hybrid DFT (HSE06) run on NaSrP (P-62m) finished: volume of the conventional unit cell (Z = 3) = 227.6 Å³
DFT (r2SCAN) run on Y2HfGa5 (No. 107) finished: unit cell volume = 317.5 Å³, number of formula units Z = 2
r²SCAN+rVV10 run on ZrTaGaC (No. 156) finished: unit cell volume (16 atoms) = 244.4 Å³
SevenNet-0+D3(BJ) (machine-learned potential) run on TiSiO4 (P2) finished: cell volume V = 284.4 Å³, number of atoms in the cell = 18, volume per atom = 15.80 Å³